Calculated properties

MACE-MPA-0 (machine-learned potential) predicts that 3R-InAgO2 has a conventional cell volume (hexagonal axes) of 186.9 Å³ and a number of atoms in the cell of 12. r2SCAN+rVV10 gives Zn2Y2Te (space group P-6m2, hexagonal) a cell volume (5 atoms) of 120.4 Å³ and a volume per atom of 24.07 Å³. r2SCAN+U predicts that VTcF6 (space group Fm-3m) has a volume of the unit cell of 499.8 Å³ and a number of formula units Z of 4. r²SCAN predicts that Rh2Ti (space group Cmmm, orthorhombic) has a cell volume V (Z = 4) of 170.8 Å³ and a volume per atom of 14.23 Å³. HSE predicts that Ta2CaO4 (space group Cmm2, orthorhombic) has a unit cell volume of 349.2 Å³ and a number of formula units Z of 4. r2SCAN+U predicts that Mn2ZnO6 (space group P-31m, trigonal) has a unit cell volume (9 atoms) of 87.84 Å³. r2SCAN+D4 predicts that AlCl3 (space group C2/m) has a volume of the conventional unit cell (Z = 4) of 357.9 Å³. HSE predicts that Zn2CsRbP2 (space group P-3m1, trigonal) has a unit cell volume of 165.9 Å³ and a number of atoms in the cell of 6. PET-OMat-S (machine-learned potential) gives Al3MoTi4 (space group P4/mmm, tetragonal) a cell volume V of 129.5 Å³, a number of atoms in the cell of 8 and a volume per atom of 16.19 Å³. GGA-PBEsol predicts that NiCu2 (space group Cmcm) has a cell volume V (12 atoms) of 131.5 Å³. BEEF-vdW predicts that Ta4C2Se2TeS (space group Cm, monoclinic) has a unit cell volume of 372.6 Å³ and a number of formula units Z of 2. r²SCAN predicts that alpha-GaAgO2 (space group R-3m, rhombohedral) has a volume of the unit cell (hexagonal axes, Z = 3) of 144.4 Å³. r²SCAN predicts that CsMg2Hg2As3 (space group Pmmm) has a volume of the conventional unit cell of 219.4 Å³ and a number of formula units Z of 1. HSE predicts that Cr2VNb5 (space group C2, monoclinic) has a conventional cell volume of 251.7 Å³ and a number of formula units Z of 2. r2SCAN+rVV10 gives Cs2IBr3F2 (space group I4mm, tetragonal) a unit cell volume of 536.8 Å³ and a number of atoms in the cell of 16. GGA-PBEsol predicts that In2Hf2N (space group R-3m, rhombohedral) has a unit cell volume (hexagonal axes, Z = 3) of 273.7 Å³. r²SCAN gives SnCe2S5 (space group Pbam, orthorhombic) a cell volume (16 atoms) of 355.7 Å³. r²SCAN predicts that CoGe (space group P-62m, hexagonal) has a volume of the unit cell of 80.88 Å³, a number of atoms in the cell of 6 and a volume per atom of 13.48 Å³. r2SCAN+U gives V2HfMnO6 (space group P1, triclinic) a conventional cell volume of 110.5 Å³, a number of formula units Z of 1 and a volume per atom of 11.05 Å³. r2SCAN+rVV10 predicts that NH4AgMoS4 (space group I-4) has a unit cell volume of 359.5 Å³ and a number of atoms in the cell of 22. PET-MAD-S 1.6 (machine-learned potential) predicts that HfSiO4 (space group C2/m, monoclinic) has a unit-cell volume of 288.0 Å³ and a number of atoms in the cell of 24. DFT-LDA predicts that alpha-BiB3O6 (space group C2) (remark: doubtful: it relaxed to a cell whose proportions differ from the given one's by over 8%) has a unit cell volume of 209.6 Å³ and a number of formula units Z of 2. r²SCAN predicts that CaLi2I4 (space group C2/m, monoclinic) has a volume of the conventional unit cell of 517.5 Å³ and a number of formula units Z of 2. r²SCAN gives Na2Si2O5 (space group P2/c, monoclinic) a unit cell volume (18 atoms) of 253.6 Å³. HSE predicts that In5AlP2As4 (space group R3) has a unit cell volume (hexagonal axes, 36 atoms) of 953.5 Å³ and a volume per atom of 26.49 Å³. HSE06+D3 predicts that Cu2La (space group P6/mmm, hexagonal) has a unit cell volume (3 atoms) of 58.53 Å³. r2SCAN+D3(BJ) gives NbOBr2 (space group C2/m, monoclinic) a conventional cell volume of 363.8 Å³ and a number of formula units Z of 4. optB86b-vdW gives GaHfSc2 (space group P4/mmm, tetragonal) a volume of the unit cell (4 atoms) of 82.19 Å³ and a volume per atom of 20.55 Å³. r²SCAN predicts that YMg5Pt2 (space group Immm) has a conventional cell volume of 333.1 Å³ and a number of formula units Z of 2. GGA-PBEsol predicts that BiAu3Se4 (space group I-42m, tetragonal) has a conventional cell volume (Z = 2) of 432.4 Å³ and a volume per atom of 27.02 Å³. optB88-vdW gives Zn2SeTe (space group Pmn21) a unit cell volume of 217.3 Å³ and a number of atoms in the cell of 8. r2SCAN+U predicts that FeCuBa2O5 (space group Pmmm, orthorhombic) has a unit cell volume (Z = 1) of 123.6 Å³.